Calculated properties

With r²SCAN+rVV10 with HSE06 band edges, we obtain for the orthorhombic ScAlN$_{2}$(110) [wurtzite (10-10)]/cubic boron arsenide (110) heterojunction a VBO (ScAlN$_{2}$ relative to BAs) of -2.68 eV and a CBO (ScAlN$_{2}$ relative to BAs) of -0.22 eV.

With r²SCAN+rVV10, we obtain for glassy Si-Sr-O (cation ratio Si:Sr = 91:9) (remark: a learned potential made the glass; this method failed its lab check; its conductivities tend to be low) a k$_{AF}$ (T = 100 K) of 0.423 W/m-K, a k$_{AF}$ (T = 150 K) of 0.585 W/m-K, a k$_{AF}$ (T = 200 K) of 0.699 W/m-K, a k$_{AF}$ (T = 250 K) of 0.782 W/m-K, a k$_{AF}$ (T = 400 K) of 0.934 W/m-K and a k$_{AF}$ (T = 500 K) of 0.990 W/m-K.

With r²SCAN+rVV10, we obtain for monoclinic Hg$_{3}$Tl$_{2}$Se$_{4}$ (space group C2/c) an electron effective mass m* of 0.23 m_e.

Calculations on trigonal Tl$_{2}$CsI$_{3}$ (space group P-3m1) with WC yield an elastic constant C$_{13}$ of 13.65 GPa, an elastic constant C$_{33}$ of 18.99 GPa, an elastic constant C$_{44}$ of 12.51 GPa, a Poisson's ratio (Hill) of 0.323, a polycrystalline P-wave velocity of 2.025 km s⁻¹ and a polycrystalline shear wave velocity of 1.036 km s⁻¹.

With r²SCAN+rVV10, we obtain for tetragonal SnPbCa$_{2}$Te$_{4}$ (space group P4/mmm) a conduction-band density-of-states effective mass of 0.36 m_e, a CB effective density of states at 300 K of 5.5e+18 per cm³, a ΔE to next CB of 0.04 eV, a m$_{h}$* of 0.097 m_e, a density of states effective mass of holes of 0.15 m_e and a 300 K effective density of valence-band states N$_{V}$ of 1.5e+18 per cm³.

With HSE, we obtain for BeMg₃SeTeS₂ (space group Cm, no. 8) (remark: doubtful: it includes the strain energy of another functional's geometry) an enthalpy of mixing ΔH$_{mix}$ from the Cm end members BeMg$_{3}$SeTe$_{3}$ and BeMg$_{3}$SeS$_{3}$ of -29.98 meV per atom.

Calculations on orthorhombic Ga$_{4}$Ag$_{4}$Y$_{3}$ (space group Immm) with r²SCAN yield a reflectance dip wavelength of 430 nm and a R at the reflectance dip of 39 %.

With r²SCAN, we obtain for tetragonal Cu$_{4}$TiSc$_{3}$ (space group P4/mmm) a DOS(E$_{F}$) of 0.61 per eV per atom.

With r²SCAN, we obtain for Zr(AsO4)F (space group C2/m) (at 600 K) an intragranular κ$_{lat}$ along the a axis (grain size 100 nm) of 2.5 W/m-K, a b-axis κ$_{ph}$ within one 100 nm crystallite of 2.1 W/m-K and a lattice thermal conductivity κ$_{L}$ of an individual 100 nm crystallite along the c axis of 2.1 W/m-K.

With r²SCAN+rVV10 with HSE06 band edges, we obtain for the perovskite gadolinium scandate (100)/tetragonal copper gallium diselenide (110) heterojunction (remark: 4f levels left out) a VBO (GdScO$_{3}$ relative to CuGaSe$_{2}$) of -2.65 eV and a CBO (GdScO$_{3}$ relative to CuGaSe$_{2}$) of 2.27 eV.

With r²SCAN+rVV10 with HSE06 band edges, we obtain for tin-site antimony (Sb$_\text{Sn}$) in orthorhombic SnBa$_{3}$TeS$_{4}$ (space group Cmcm) (remark: further charges may be stable) an emission linewidth at 300 K for hole capture by the -1 charge state of 0.48 eV.

With HSE06+SOC, we obtain for monoclinic BiTe$_{2}$ (space group C2/m) an undoped electrical conductivity over relaxation time along the third principal axis at 300 K of 0.013 ×10¹⁸ per Ω m s, an undoped electrical conductivity over relaxation time along the third principal axis at 600 K of 0.17 ×10¹⁸ per Ω m s and an undoped electrical conductivity over relaxation time along the third principal axis at 900 K of 0.64 ×10¹⁸ per Ω m s.

Calculations on orthorhombic Ti$_{33}$Ge$_{2}$Si$_{13}$ (space group F222) with r²SCAN yield a D$_{calc}$ of 4.61 g/cc, a formation energy with respect to competing phases of 40 meV per atom, an atomization energy per atom of 5.27 eV per atom and an electronic density of states at the Fermi level N(E$_{F}$) of 0.57 per eV per atom.

Calculations on Heusler AlHfNi$_{2}$ with r²SCAN yield a G of 50 GPa and a tensile modulus of 136 GPa.

With r²SCAN+rVV10, we obtain for monoclinic In$_{2}$Sc$_{3}$Te$_{6}$ (space group C2/m) a D$_{calc}$ of 5.54 g/cc, a formation energy with respect to competing phases of 42 meV per atom, an atomization energy per atom of 4.06 eV per atom and an electronic density of states at the Fermi level N(E$_{F}$) of 0.29 per eV per atom.

Calculations on orthorhombic disilicon dinitride oxide (space group Imm2) with HSE yield a computed lowest direct bandgap of 6.41 eV.

Calculations on C on O's site next to interstitial F in monoclinic HfO2 (space group P21/c) with r²SCAN (remark: C_O–F_i can rearrange into a lower defect; F_i can rearrange into a lower defect) yield a complex binding energy ((C$_\text{O}$-F$_\text{i}$)$^{0}$ formed from C$_\text{O}^{+1}$ + F$_\text{i}^{-1}$, isolated defects minus complex) of 1.84 eV and a complex binding energy ((C$_\text{O}$-F$_\text{i}$)$^{-3}$ formed from C$_\text{O}^{-2}$ + F$_\text{i}^{-1}$, isolated defects minus complex) of -0.17 eV.

Calculations on tetragonal ZnHgSe$_{2}$ (space group P-4m2) (at 4.5 GPa) with r²SCAN yield a unit cell dimension a of 4.065 Å, a lattice parameter c of 5.880 Å, a D$_{calc}$ of 7.246 g/cc, a nearest-neighbor distance averaged over all atoms of 2.463 Å, a shortest bond length from Se to its first coordination sphere of 2.414 Å and a longest Se–neighbour distance in the first coordination sphere of 2.609 Å.

With r²SCAN+U+rVV10, we obtain for triclinic C$_{2}$H$_{9}$FeNO$_{7}$P$_{2}$ (space group P-1) a band-gap shift per unit pressure of -29.8 meV/GPa, a computed dE_g/d ln V of 1.02 eV, a computed direct band gap deformation potential ∂E$_{g}$,dir/∂ln V of 0.99 eV, a d(log moment)/d(log volume) of 0.00 and a K of 34.1 GPa.

With HSE, we obtain for the (110) surface of LuCu2O4 (space group I41/a) (ending in O over Lu, from the bulk band edges) a surface electron affinity χ of 4.83 eV.

Calculations on a sulfur antisite on the zinc site (S$_\text{Zn}$) in tetragonal Zn$_{2}$SeS (space group P-4m2) with r²SCAN with HSE06 band edges yield a number of unpaired electrons (q = +2) of 0.00, a number of unpaired electrons (q = +1) of 1, a number of unpaired electrons (q = 0) of 0.00, a number of unpaired electrons (q = -1) of 1 and a number of unpaired electrons (q = -2) of 0.00.

Calculations on a two-dimensional (2D) nanosheet of monoclinic SnMnSe$_{4}$ (space group P2/m) (1 layer) with r²SCAN+rVV10 yield a cleaving energy of 0.29 J/m2.

With HSE, we obtain for monoclinic IrCdRbBr$_{4}$Cl$_{2}$ (space group C2) (+2.4% biaxial strain in the (100) plane) a computed smallest direct gap of 3.352 eV.

With Stillinger-Weber (force field), we obtain for rhombohedral Zn$_{5}$Cd$_{2}$S$_{4}$Se$_{3}$ (space group R3m) a lowest Γ-point phonon frequency excluding acoustic modes (imaginary reported as negative) of 34.05 1/cm.

Calculations on orthorhombic lanthanum indate (001) with a tetragonal zirconium trialuminide (001) overlayer with r²SCAN+rVV10 yield a shortest distance across the interface of 1.76 Å and an interface dipole Δ of 1.39 eV.

Calculations on monoclinic Sn$_{2}$NpLi$_{3}$Se$_{6}$ (space group C2/m) with r²SCAN yield a N(E$_{F}$) including spin-orbit coupling of 0.31 per eV per atom.

Calculations on orthorhombic C$_{3}$H$_{12}$F$_{3}$N (space group Pnma) with r²SCAN+rVV10 shifted to the HSE06 gap yield a n$_{∞}$ of 1.44, an optical dielectric constant of 2.07, a n at 589 nm of 1.44, a double refraction at long wavelengths of 0.010, a birefringence (λ = 589 nm) of 0.010 and an Abbe number (ν$_{d}$) of 97.

With r²SCAN, we obtain for orthorhombic AlGaSc$_{2}$ (space group Pmma) a colour parameter L* of 82, a color coordinate a* of 0.00, a b* coordinate in CIELAB colour space of 2 and a C* value in CIELAB color space of 2.

Calculations on orthorhombic Nb$_{3}$La$_{2}$O$_{8}$S$_{2}$ (space group Pnnm) with r²SCAN yield a c-axis hole mass m$_{h}$,c of 3.9 m_e.

Calculations on monoclinic In$_{2}$Ca$_{2}$SrN$_{4}$ (space group P2$_{1}$/m) with HSE yield a largest local moment of 0.28 μB and a μ_0M_s of 0.00 T.

Calculations on CeNBr (space group P4/nmm) with r²SCAN+SOC yield a magnitude of the valence-band spin splitting of 0.00 meV, a valence-band spin-splitting coefficient α of 0.00 eV Å, a spin-orbit-induced spin splitting in the conduction band of 0.00 meV and a conduction-band spin-splitting coefficient α of 0.00 eV Å.

With r²SCAN, we obtain for tetragonal CuNi$_{2}$Sc (space group P4/mmm) an ε″ (interband, 3 eV) of 19 and an ε″ (interband, 5 eV) of 7.1.